We ran HSEsol on trigonal Ga$_2$AlP$_2$Sb (No. 156) (at 6 GPa) and found that its calculated bandgap is 0.6 eV.
When orthorhombic LuScS$_2$F$_2$ (No. 74) is calculated with r2SCAN+SOC, the calculated bandgap is 1.2 eV.
When rhombohedral Al$_7$P$_4$As$_3$ (No. 160) is calculated with hybrid DFT (HSE06), the calculated bandgap is 2.0 eV.
We ran rVV10 on monoclinic C$_{10}$H$_{10}$Br$_4$ (No. 14) (at 2 GPa) and found that its calculated bandgap is 2.4 eV.
We ran hybrid DFT (HSE06) on tetragonal Cs$_3$Pu$_2$Br$_5$Cl$_2$ (No. 139) and found that its calculated bandgap is 0.9 eV.
We ran hybrid DFT (HSE06) on Ba2LaFe3O8 (P4/mmm) and found that its calculated bandgap is 2.2 eV.
We ran hybrid DFT (HSE06) on WN2 (P-6m2) (+1.2% biaxial strain in the (10-10) plane) and found that its calculated bandgap is 1.5 eV.
When SrCaZr2O6 (Imm2) is calculated with hybrid DFT (HSE06), the calculated bandgap is 5.3 eV.